Calculated properties

At the PBEsol level, tetragonal Ta2RhCu [I4/mmm, tetragonal] shows a unit-cell volume of 119.5 Å³, a number of formula units Z of 2 and a volume per atom of 14.94 Å³.
According to PET-OMAD-S (machine-learned potential), SnOS [P213] has a unit cell volume (Z = 4) of 187.0 Å³.
At the r2SCAN level, cubic Ca2MnH6 [Fm-3m, cubic] shows a unit cell volume of 354.2 Å³ and a number of formula units Z of 4.
According to PET-MAD-S 1.6 (machine-learned potential), monoclinic Pb3Si3Sb8 [Pm, monoclinic] has a unit cell volume (14 atoms) of 458.5 Å³ and a volume per atom of 32.75 Å³.